First-principles data

Within r²SCAN with HSE06 band edges, a B vacancy in yttrium tungsten boride (YWB4) (Pbam) (Wyckoff site 4h, x = 0.21, y = 0.81, z = 0.5) (remark: further charges may be stable) is found to have a transition level above valence band (+1/0) of 0.18 eV and a transition level below conduction band (+1/0) of 0.24 eV.
PbInBr2Cl (Cmcm) was studied in DFT-HSE06, where its calculated band gap equals 2.80 eV.
Within DFT-r2SCAN, copper iron selenide (CuFeSe2) (P-42m) is found to have an electrons per atom (filled shells, Cu 3d) of 9.7, a band centre from the valence band top (filled shells, Cu 3d) of -2.57 eV, an electrons per atom (filled shells, Fe 3d) of 6.3, a band centre from the valence band top (filled shells, Fe 3d) of -3.96 eV, an electrons per atom (filled shells, Se 4p) of 4.7 and a band centre from the valence band top (filled shells, Se 4p) of -3.50 eV.
P-3m1 Sb2Te(0001) on R-3 NaBiO3(0001) was studied in r²SCAN+rVV10, where its shortest distance across equals 3.16 Å and its interface dipole equals 0.0673 eV.
MnVSiO4 (Imma) was studied in r²SCAN+U, where its bulk modulus equals 195 GPa.
ordered La3SiTe1.5Se0.5 (C2/m) was studied in r²SCAN+rVV10, where its permittivity at 633 nm (ε1) equals 5.4 and its permittivity at 633 nm (ε2) equals 6.4.
Within SevenNet-l3i5 (machine-learned potential), lead nickel nitride (Pb2NiN2) (Fmmm) is found to have an energy of formation of 0.56 eV per atom.
Within AMSET without the carriers' screening of phonons (r²SCAN's bands fitted to HSE06's, with spin-orbit coupling), indium sulfide (In4S3) (Pnnm) (temperature: 900, bands: hse06, carriers: holes, doping: 19) is found to have a Seebeck coefficient with 10¹⁹ holes per cm³ at 900 K by AMSET of 397 μV/K.
Pnma CaZrO3(001) on Fd-3m Si(100), fit 3 was studied in r²SCAN+rVV10 with HSE06 band edges, where its valence offset (film less substrate) equals -4.13 eV and its conduction offset (film less substrate) equals 0.386 eV.
Within r²SCAN with HSE06 band edges, Sr at the Cs position in beta-Cs2I4O11 (on the 4e position, fractional coordinates 0.37, 0.25, 0.43) is found to have a transition level above valence band (+1/-1) of 2.66 eV and a transition level below conduction band (+1/-1) of 1.67 eV.
titanium ruthenium telluride (TiRuTe) (F-43m) was studied in DFT-r2SCAN, where its shear modulus (Hill average) equals 59.63 GPa, its Young's modulus (Hill average) equals 159.0 GPa, its elastic constant C11 equals 241.1 GPa, its elastic constant C12 equals 117.6 GPa and its elastic constant C44 equals 58.25 GPa.
Hf2Ni9Ge (P4/mmm) was studied in DFT-r2SCAN, where its permittivity at 633 nm (ε1) equals -5.1 and its permittivity at 633 nm (ε2) equals 34.
cesium indium tungsten oxide (CsInW2O8) (P-3m1) was studied in HSE06+BSE, where its binding energy of the lowest direct exciton equals 2.427 eV, its energy of the lowest bright exciton equals 4.614 eV and its refractive index at 589 nm with excitons equals 1.761.
ThP2S6 (P42/m) was studied in r²SCAN+rVV10, where its bulk over shear modulus equals 2.05, its longitudinal sound speed equals 3.38 km/s, its transverse sound speed equals 1.84 km/s, its mean sound speed equals 2.05 km/s, its Debye temperature equals 206 K and its minimum lattice thermal conductivity equals 0.45 W/(m K).
Within r²SCAN+rVV10, Al2GeTe (I-42d) is found to have a hole mass (in the ab plane) of 0.36 m_e and a hole mass (along c) of 0.53 m_e.
Rb2MgCl2Br2 (I4/mmm) was studied in DFT-r2SCAN, where its energy of formation equals -2.14 eV per atom.
Within DFT-r2SCAN, the (10-17) surface of LaPaC2 (R-3m) is found to have a work function of 2.16 eV.
LiEuP4O12 (C2/c) (at T = 600 K) was studied in DFT-r2SCAN, where its lattice thermal conductivity (a) equals 1.7 W/(m K), its lattice thermal conductivity (b) equals 1.6 W/(m K) and its lattice thermal conductivity (c) equals 1.4 W/(m K).
Mg2Pd5 intermetallic (C2/m) was studied in r²SCAN, at 300 K with vibrations, where its volume at 300 K with vibrations by r2SCAN equals 15.57 Å³ per atom.
Within DFT-r2SCAN, Pb(HF2)2 (Fddd) is found to have an electron mass (along a) of 1.0 m_e, an electron mass (along c) of 1.2 m_e and an electron mass (along b) of 4.5 m_e.
lutetium oxide (Lu2O3) (R-3c) (at T = 300 K) was studied in DFT-r2SCAN, where its frequency below which heat is carried (50%) equals 49 cm-1 and its frequency below which heat is carried (90%) equals 135 cm-1.
VRu2Ir intermetallic (Ama2) was studied in DFT-r2SCAN, where its sizes of spin moments (with spin-orbit coupling, V) equals 0.57 μB and its net spin moment (with spin-orbit coupling) equals 0.38 μB per formula unit.
Within DFT-r2SCAN, CaLaPtGa (Amm2) is found to have a mean Bader charge (Ca) of 1.34 e, a mean Bader charge (La) of 1.40 e, a mean Bader charge (Pt) of -1.83 e and a mean Bader charge (Ga) of -0.91 e.
Pd6SiAs2 (P-62m) was studied in DFT-r2SCAN, where its elastic constant (C11) equals 222 GPa, its elastic constant (C12) equals 161 GPa, its elastic constant (C13) equals 144 GPa, its elastic constant (C33) equals 173 GPa and its elastic constant (C44) equals 52.9 GPa.
Within DFT-PBEsol, barium titanium tin oxide (Ba3TiSn2O9) (P-3m1) is found to have an elastic constant C33 of 297.8 GPa, an elastic constant C44 of 99.87 GPa, a Poisson's ratio (Hill average) of 0.240, a longitudinal speed of sound in a polycrystal of 6.543 km/s, a transverse speed of sound in a polycrystal of 3.826 km/s and an elastic Debye temperature of 530.6 K.
Zn3B7O13Cl boracite was studied in DFT-HSE06, where its electronic permittivity equals 3.00, its refractive index equals 1.73, its birefringence equals 0.039, its reflectance below the gap equals 0.072 and its electronic polarisability equals 21.1 Å³ per formula unit.
Y2AuIn (Amm2) was studied in DFT-r2SCAN, where its reflectance (450 nm) equals 38 %, its reflectance (550 nm) equals 54 %, its reflectance (633 nm) equals 58 % and its reflectance (650 nm) equals 58 %.
lanthanum vanadium boride (LaVB4) (P6/mmm) was studied in DFT-r2SCAN, where its electrons per atom (filled shells, B 2p) equals 2.5 and its band centre from the Fermi level (filled shells, B 2p) equals -4.64 eV.
rutile MnF2 (at T = 300 K) was studied in r²SCAN+U, where its frequency below which heat is carried (50%) equals 84 cm-1 and its frequency below which heat is carried (90%) equals 201 cm-1.
Within DFT-r2SCAN, CaMg6Si2 (P4/mmm) is found to have an absorption of a small sphere in water (400 to 700 nm) of 12 μm²/μm³ and an absorption of a small sphere in water (700 to 1350 nm) of 4.8 μm²/μm³.
Sb2OSe2 (Cmc21) was studied in DFT-r2SCAN, where its electron mass (along c) equals 0.26 m_e, its electron mass (along a) equals 0.27 m_e and its electron mass (along b) equals 0.33 m_e.
Within DFT-r2SCAN, half-Heusler CaAuBi is found to have a plasma energy of 1.7 eV, a root mean square Fermi speed of 0.56 ×10⁶ m/s, a states of both spins at Fermi level of 0.10 per eV per atom, an electron phonon coupling lambda of 0.09, a transport electron phonon coupling of 0.10 and a phonon energy below which half of the transport coupling lies of 11 meV.